DFT results

[G0W0@r²SCAN] wurtzite MnO, start: r²SCAN: r2SCAN+G0W0 band gap = 1.58 eV, G0W0/r2SCAN lowest spin-allowed direct bandgap = 1.63 eV, exchange splitting of the conduction band minimum from G0W0 on top of r2SCAN = 0.00 eV, spin splitting ΔE_VBM (G₀W₀/r²SCAN) = 0.00 eV [experiment: MnO (Fm-3m): band gap 3.7 eV]
[G0W0@r²SCAN] RbK2FeF6 [Fm-3m, cubic], start: r²SCAN: r2SCAN+G0W0 band gap = 6.80 eV, G0W0/r2SCAN lowest spin-allowed direct bandgap = 8.01 eV, exchange splitting of the conduction band minimum from G0W0 on top of r2SCAN = 0.94 eV, spin splitting ΔE_VBM (G₀W₀/r²SCAN) = 2.13 eV